KLiS [P4/nmm] / r2SCAN / decomposition energy for release of solid S: 4.03 eV per S atom / first-step mass loss due to S release: 20.5 %